Crystal, Symmetry, Case, experiment, Theory, Remark, Result
InAlP2, I-42d, -, -, DFT-r2SCAN, -, stiffness matrix element C11 117 GPa; stiffness matrix element C12 60.1 GPa; stiffness matrix element C13 60.6 GPa; stiffness matrix element C33 117 GPa; stiffness matrix element C44 55.8 GPa; stiffness matrix element C66 55.5 GPa
calcium pyroniobate, Fd3̄m, hole transport, -, HSE06 with spin–orbit coupling, -, (PF/τ)_max (300 K) 15 ×10¹⁰ W/(m K² s); (PF/τ)_max (600 K) 24 ×10¹⁰ W/(m K² s); (PF/τ)_max (900 K) 25 ×10¹⁰ W/(m K² s)
AgF2, I4/mcm, -, AgF2 (Pbca): density 5.942 g/cm³ (293 K), DFT-r2SCAN, -, density ρ 5.84 g cm⁻³; energy relative to competing phases 23 meV/atom; cohesive energy of the solid 2.85 eV/atom
alpha-beryllium monoxide, -, "Li_Be defect, in the growth limit that most favours this defect", -, r2SCAN with HSE06 band edges, further charges may be stable, energy of formation for net charge 0 with the electron chemical potential at the VBM 1.70 eV; energy of formation for net charge -1 with the electron chemical potential at the VBM 3.56 eV